DFT-HSE06 gives oxygen-site carbon (CO) in orthorhombic Hf3N2O3 (No. 63) (Wyckoff 4c, x = 0, y = 0.75, z = 0.25) (remark: further charges may be stable) a (4+/2+) CTL above the VBM of 1.67 eV, a (4+/2+) CTL below the CBM of 2.91 eV, a (2+/2−) CTL above the VBM of 1.87 eV and a (2+/2−) CTL below the CBM of 2.70 eV.

r²SCAN+rVV10 gives the (100) facet of orthorhombic OsTe3 (No. 58) a surface energy of 0.7 J m⁻².

DFT-r2SCAN gives C15 LaMg2 (No. 227) a ρ(300 K) of 54 μΩ-cm.

DFT-PBEsol predicts that tetragonal Cu3FeZr4 (No. 123) has a volume per atom of 16 Å3/atom.

r²SCAN+SOC gives electrons as charge carriers in tetragonal MoO6Rh2 (No. 136) (remark: The undoped crystal's own electrons and holes change the coefficient by 10 μV/K or more up to 10²¹ per cm³ at 300 K, up to 10²¹ at 600 K and up to 10²¹ at 900 K, and the second set's often at heavier doping and lower temperature too. Those values, of which some even have their sign reversed, hang on the overlap, and on giving electrons and holes the same relaxation time. r2SCAN can close a real gap. HSE06 gives these bands a gap of 0.63 eV) a S at carrier concentration 1e+18 cm⁻³ and T = 300 K of 29 μV/K, a S at carrier concentration 1e+19 cm⁻³ and T = 300 K of 28 μV/K, a S at carrier concentration 1e+20 cm⁻³ and T = 300 K of 26 μV/K and a S at carrier concentration 1e+21 cm⁻³ and T = 300 K of -21 μV/K.

PBE0 predicts that TaRhSn (F-43m) (+4.5% biaxial strain in the (001) plane, other dimensions held) has a computed band gap of 2.0 eV.

PBEsol+DMFT gives titanium-site silicon (SiTi) in inverse perovskite InNTi3 (substituted fraction x = 1/24) a largest long-lived d-shell local moment in the paramagnetic state of 0.434 μB and a max. d-shell μ_inst of 1.634 μB.

DFT-r2SCAN predicts that cubic Rh2Se4Zn (No. 227) has a Rh–Se nearest-neighbor distance of 2.49 Å and a Zn–Se nearest-neighbor distance of 2.49 Å.

PET-OMAD-S+D3(BJ) (machine-learned potential) gives monoclinic Cu2In2MgS5 (No. 8) a volume per atom of 20 Å3/atom.

DFT-r2SCAN gives tetragonal Bi2MgPd2Zr (No. 122) a principal component of the electric field gradient at the magnesium site of 0.09 ×10²¹ V/m², an EFG asymmetry parameter η at the Mg site of 0.00, a magnitude of the Mg quadrupole coupling constant of 0.412 MHz, a highest pure quadrupole resonance frequency of magnesium of 0.124 MHz, a principal component of the electric field gradient at the bismuth site of -18.5 ×10²¹ V/m² and an EFG asymmetry parameter η at the Bi site of 0.70.

DFT-r2SCAN gives hexagonal MnZn2 (No. 191) an interband contribution to ε2 at 3 eV of 23 and an interband contribution to ε2 at 5 eV of 7.2.

r²SCAN+rVV10 predicts that orthorhombic AlBa3Sb3 (No. 64) (absolute temperature 600 K) has a median heat-carrier MFP of 12 nm, a median phonon group velocity (heat-carrying modes) of 1.6 km s⁻¹ and a τ_median of heat-conducting phonons of 6.5 ps.

BEEF-vdW predicts that CsCl-type RhIn (Pm-3m) (-3% biaxial strain in the (001) plane, other dimensions held) has a frequency of the lowest Γ-point optical mode (negative values denote imaginary frequencies) of 188.2 cm^-1.

DFT-r2SCAN predicts that trigonal AuBa6PdPt (No. 163) (remark: metallic, and in good metals electrons carry most of the heat) has a Pugh's ratio B/G of 2.12, a longitudinal wave velocity of 2.49 km s⁻¹, a sound velocity vT (shear mode) of 1.34 km s⁻¹, an average elastic wave velocity vm of 1.49 km s⁻¹, a Debye temp. of 125 K and a minimum lattice thermal conductivity of 0.23 W/m-K.

DFT-r2SCAN gives orthorhombic O3Pt2 (No. 65) a mean Bader charge on platinum atoms of 1.29 e and a mean Bader charge on oxygen atoms of -0.86 e.

r²SCAN+U and HSE06 gives tetragonal spinel Cr2NiO4 a static dielectric constant ε0 of 9.